| formula | space group | method | unit cell volume [Å³] | number of formula units Z |
|---|---|---|---|---|
| GeSn2 | #164 | PET-OMat-S (machine-learned potential) | 388.3 | 4 |
| Sr2Li2SSeF2 | P4mm | r2SCAN meta-GGA | 146.2 | 1 |